At the DD-RSH-CAM level, MoN2 (space group P6_3/mmc) (uniaxial ε_[11-20] = +2.4%, ε_⊥ = 0) shows a calculated band gap of 1.28 eV. At the r²SCAN level, HfBa3O5 (space group Immm) shows a formation energy of -3.22 eV/atom. At the a learned potential level, Si0.49Y0.42Al0.09O1.496N0.166 glass shows a density of 3.737 g/cm³, a number density of 75.069 atoms/nm³ and a mean coordination of the cations of 5.120. At the MS2 level, TiSnO3 (space group Amm2) shows a mean electron effective mass of 0.91 m_e. At the r²SCAN level, the Al2PdRh(01-18) surface (space group R-3m) shows a surface energy of 1.50 J/m2. According to r²SCAN, Cu2IrMg8 (space group C2/m) has a plasma frequency of 5.42 eV, a rms Fermi velocity of 7.68 ×10⁵ m/s, a resistivity times mean free path of 13.4 ×10⁻¹⁶ Ω m², a lowest plasma frequency of 4.57 eV, a highest plasma frequency of 5.95 eV and a resistivity times mean free path along best axis of 11.2 ×10⁻¹⁶ Ω m². At the r2SCAN+rVV10 level, 89HfO2·4.7Ta2O5·6.3SiO2 glass (remark: a learned potential made the glass) shows a harmonic heat capacity (100 K) of 0.118 J/(g K), a harmonic heat capacity (150 K) of 0.175 J/(g K), a harmonic heat capacity (200 K) of 0.220 J/(g K), a harmonic heat capacity (250 K) of 0.254 J/(g K), a harmonic heat capacity (300 K) of 0.279 J/(g K) and a harmonic heat capacity (400 K) of 0.312 J/(g K). At the r²SCAN level, ZnCo3La6 (space group P2_1/m) shows a states at the Fermi level per eV per atom of its element (La 5d) of 0.76, a states at the Fermi level per eV per atom of its element (La 4f) of 0.073, a states at the Fermi level per eV per atom of its element (Co 3d) of 0.36 and a states at the Fermi level per eV per atom of its element (Zn 3d) of 0.009.